With DFT-PBEsol, we obtain for orthorhombic Cs2Pb2I4ClBr [Amm2] a volume of the conventional unit cell of 863.8 Å³ and a number of formula units Z of 2.
With SevenNet-0 (machine-learned potential), we obtain for LaYMg6 [P4/mmm] a volume of the conventional unit cell (8 atoms) of 204.2 Å³.
Calculations on monoclinic Cu2H2OS [Pm] with DFT-PBE (remark: doubtful) yield a volume of the conventional unit cell of 69.93 Å³, a number of formula units Z of 1 and a volume per atom of 11.66 Å³.
Calculations on orthorhombic MgCdTe2 [Pmn21] with r2SCAN+SOC yield a volume of the conventional unit cell of 276.3 Å³ and a number of formula units Z of 2.
With DFT (LDA), we obtain for tetragonal TiMo2Cu [P4mm] a volume of the conventional unit cell (4 atoms) of 56.72 Å³.
Calculations on La2AlGaO6 [R-3] with DFT-HSE06 yield a volume of the conventional unit cell (hexagonal axes, 30 atoms) of 338.5 Å³ and a volume per atom of 11.28 Å³.
Calculations on orthorhombic SrPbHf2O6 [Imm2] with DFT-HSE06 yield a volume of the conventional unit cell (20 atoms) of 273.2 Å³.
Calculations on AlInAs2 [P3m1] with PET-OMAD-S (machine-learned potential) yield a volume of the conventional unit cell of 284.2 Å³ and a number of atoms in the cell of 12.
With SevenNet-l3i5 (machine-learned potential), we obtain for orthorhombic CaScAl4 [Pmma] a volume of the conventional unit cell of 237.2 Å³ and a number of formula units Z of 2.
Calculations on cubic antiperovskite Ca3NSb with DFT-PBEsol yield a volume of the conventional unit cell of 111.3 Å³ and a number of formula units Z of 1.
With DFT-PBEsol, we obtain for CaPt5 [P6/mmm] a volume of the conventional unit cell of 107.0 Å³ and a number of formula units Z of 1.
With DFT-PBEsol, we obtain for CaTaIr [P4/nmm] a volume of the conventional unit cell of 137.9 Å³ and a number of formula units Z of 2.
With DFT-PBEsol, we obtain for Li2CuO2 [Immm] a volume of the conventional unit cell (10 atoms) of 97.34 Å³.
With DFT-PBEsol, we obtain for rhombohedral BeHg3Te3S [R3m] a volume of the conventional unit cell (hexagonal axes) of 684.1 Å³ and a number of formula units Z of 3.
Calculations on monoclinic Zn4Sn3TaN8 [Cm] with DFT-r2SCAN yield a volume of the conventional unit cell (32 atoms) of 432.6 Å³.
Calculations on CoP3 [Im-3] with DFT-r2SCAN yield a volume of the conventional unit cell of 454.7 Å³ and a number of formula units Z of 8.
Calculations on trigonal Ge3S4Se2 [P3m1] with HSE06+D3(BJ) yield a volume of the conventional unit cell (9 atoms) of 176.7 Å³.
Calculations on NiV2S4 [C2/m] with DFT-r2SCAN yield a volume of the conventional unit cell (14 atoms) of 225.0 Å³ and a volume per atom of 16.07 Å³.
With DFT-PBEsol, we obtain for B1 BaS a volume of the conventional unit cell (8 atoms) of 253.9 Å³.
With r2SCAN+D3(BJ), we obtain for PdTe2 [P-3m1] a volume of the conventional unit cell (Z = 1) of 73.03 Å³ and a volume per atom of 24.34 Å³.
Calculations on orthorhombic Sr2Pt5Ag5 [Pmmm] with DFT-r2SCAN yield a volume of the conventional unit cell of 237.7 Å³, a number of atoms in the cell of 12 and a volume per atom of 19.81 Å³.
With MACE-MPA-0 (machine-learned potential), we obtain for Ru3CuAl6 [Amm2] a volume of the conventional unit cell of 273.8 Å³ and a number of atoms in the cell of 20.
Calculations on trigonal Co2NCl [P3m1] with PET-OMat-S (machine-learned potential) yield a volume of the conventional unit cell (4 atoms) of 51.56 Å³ and a volume per atom of 12.89 Å³.
With PET-MAD-S 1.6+D3(BJ) (machine-learned potential), we obtain for monoclinic LaAlSeS [Pm] a volume of the conventional unit cell (8 atoms) of 184.1 Å³.
Calculations on cubic KLaHfRuO6 [F-43m] with MACE-MPA-0 (machine-learned potential) yield a volume of the conventional unit cell (Z = 4) of 528.1 Å³ and a volume per atom of 13.20 Å³.
With DFT (LDA), we obtain for trigonal PbSn2Te3 [P-3m1] a volume of the conventional unit cell (Z = 1) of 186.2 Å³.
Calculations on rock-salt NbC [Fm-3m] with DFT-PBE yield a volume of the conventional unit cell of 90.08 Å³ and a number of formula units Z of 4.
Calculations on rhombohedral CdCN2 [R-3m] with PET-OMat-S (machine-learned potential) yield a volume of the conventional unit cell (hexagonal axes, 12 atoms) of 164.8 Å³ and a volume per atom of 13.73 Å³.
Calculations on monoclinic HfTiSnSe6 [Cm] with rev-vdW-DF2 yield a volume of the conventional unit cell of 442.7 Å³ and a number of formula units Z of 2.
Calculations on hexagonal CsBa2Ag6 [P6/mmm] with DFT-r2SCAN yield a volume of the conventional unit cell of 285.2 Å³ and a number of atoms in the cell of 9.
Calculations on tetragonal SrTiO3 with DFT-HSE06 yield a volume of the conventional unit cell of 236.0 Å³, a number of atoms in the cell of 20 and a volume per atom of 11.80 Å³.
Calculations on trigonal NiCuSn2 [P-3m1] with DFT-PBE yield a volume of the conventional unit cell (Z = 1) of 73.21 Å³.